- La6Ge2SbTe3 (C2/m): r2SCAN+rVV10 elastic tensor component C46 -8.7 GPa
- Y4MgRuZn2 (R-3m): r2SCAN elastic tensor component C11 113 GPa, elastic tensor component C12 55.1 GPa, elastic tensor component C13 31.1 GPa, elastic tensor component C33 142 GPa, elastic tensor component C44 28.8 GPa, elastic tensor component C14 -3.7 GPa
- PdGaAl2 (P21/m): r2SCAN elastic tensor component C11 90.0 GPa, elastic tensor component C12 79.0 GPa, elastic tensor component C13 92.0 GPa, elastic tensor component C22 162 GPa, elastic tensor component C23 85.3 GPa, elastic tensor component C33 221 GPa
- CuZn2MnS4 (I-42m): r2SCAN elastic tensor component C11 89.5 GPa, elastic tensor component C12 67.2 GPa, elastic tensor component C13 64.5 GPa, elastic tensor component C33 102 GPa, elastic tensor component C44 36.6 GPa, elastic tensor component C66 31.1 GPa
- Dy(NO3)3 (P21/c): r2SCAN+rVV10 elastic tensor component C44 8.7 GPa, elastic tensor component C55 11.3 GPa, elastic tensor component C66 16.7 GPa, elastic tensor component C15 -4.6 GPa, elastic tensor component C25 -3.6 GPa, elastic tensor component C35 -6.1 GPa
- CaMg2Sn3 (Cmmm): r2SCAN elastic tensor component C44 16.9 GPa, elastic tensor component C55 17.4 GPa, elastic tensor component C66 26.6 GPa
- Sc3PtSi3 (Pnma): r2SCAN elastic tensor component C44 86.1 GPa, elastic tensor component C55 88.8 GPa, elastic tensor component C66 86.2 GPa
- Ni3Cu3Zn2 (Pmmm): r2SCAN elastic tensor component C44 113 GPa, elastic tensor component C55 117 GPa, elastic tensor component C66 99.9 GPa
- Ge2ON2 (Cmc21): r2SCAN elastic tensor component C11 360 GPa, elastic tensor component C12 19.1 GPa, elastic tensor component C13 -0.3 GPa, elastic tensor component C22 139 GPa, elastic tensor component C23 5.1 GPa, elastic tensor component C33 41.8 GPa
- IrZn5 (Cmmm): r2SCAN elastic tensor component C44 77.9 GPa, elastic tensor component C55 78.2 GPa, elastic tensor component C66 45.4 GPa
- TbRu2Ge2 (I4/mmm): r2SCAN elastic tensor component C11 238 GPa, elastic tensor component C12 115 GPa, elastic tensor component C13 101 GPa, elastic tensor component C33 222 GPa, elastic tensor component C44 59.5 GPa, elastic tensor component C66 94.1 GPa
- Ta2PdSe4S2 (C2/m): r2SCAN+rVV10 elastic tensor component C11 42.2 GPa, elastic tensor component C12 11.4 GPa, elastic tensor component C13 21.5 GPa, elastic tensor component C22 171 GPa, elastic tensor component C23 28.0 GPa, elastic tensor component C33 155 GPa
- Tl3Sr2USe6 (C2/m): r2SCAN+rVV10 elastic tensor component C11 65.3 GPa, elastic tensor component C12 20.2 GPa, elastic tensor component C13 26.9 GPa, elastic tensor component C22 62.3 GPa, elastic tensor component C23 23.8 GPa, elastic tensor component C33 57.6 GPa
- ordered Y3GeTe1.5S0.5 (C2/m): r2SCAN+rVV10 elastic tensor component C46 -9.1 GPa
- low-cristobalite aluminium orthophosphate: r2SCAN elastic tensor component C44 53.5 GPa, elastic tensor component C55 56.0 GPa, elastic tensor component C66 19.6 GPa
- TaPd5 (Cmmm): r2SCAN elastic tensor component C44 85.1 GPa, elastic tensor component C55 109 GPa, elastic tensor component C66 99.8 GPa
- ZrTi2Ni (Cmcm): r2SCAN elastic tensor component C11 151 GPa, elastic tensor component C12 112 GPa, elastic tensor component C13 106 GPa, elastic tensor component C22 236 GPa, elastic tensor component C23 77.3 GPa, elastic tensor component C33 169 GPa
- NiSc6Se5 (C2/m): r2SCAN elastic tensor component C44 55.2 GPa, elastic tensor component C55 55.0 GPa, elastic tensor component C66 50.9 GPa, elastic tensor component C15 -7.4 GPa, elastic tensor component C25 7.1 GPa, elastic tensor component C35 -1.6 GPa
- cesium hydroselenate (P21/c): r2SCAN elastic tensor component C11 36.2 GPa, elastic tensor component C12 11.2 GPa, elastic tensor component C13 9.7 GPa, elastic tensor component C22 33.8 GPa, elastic tensor component C23 12.3 GPa, elastic tensor component C33 18.7 GPa
- Sr2Au4Al3Sn (P-4m2): r2SCAN elastic tensor component C11 129 GPa, elastic tensor component C12 32.9 GPa, elastic tensor component C13 67.1 GPa, elastic tensor component C33 120 GPa, elastic tensor component C44 26.4 GPa, elastic tensor component C66 24.5 GPa
- RhSnF6 (P-1): r2SCAN elastic tensor component C11 58.6 GPa, elastic tensor component C12 4.0 GPa, elastic tensor component C13 28.9 GPa, elastic tensor component C22 44.0 GPa, elastic tensor component C23 25.7 GPa, elastic tensor component C33 68.6 GPa
- ordered SnTe0.5Se0.25S0.25 (P2/m): r2SCAN+rVV10 elastic tensor component C11 90.4 GPa, elastic tensor component C12 24.1 GPa, elastic tensor component C13 38.0 GPa, elastic tensor component C22 92.6 GPa, elastic tensor component C23 40.8 GPa, elastic tensor component C33 78.0 GPa
- CaPd2Bi (Pmmn): r2SCAN (remark: elastically unstable) elastic tensor component C11 121 GPa, elastic tensor component C12 32.9 GPa, elastic tensor component C13 34.6 GPa, elastic tensor component C22 56.7 GPa, elastic tensor component C23 25.0 GPa, elastic tensor component C33 52.7 GPa
- Sr2GaGeP (P21/m): r2SCAN+rVV10 elastic tensor component C46 -1.9 GPa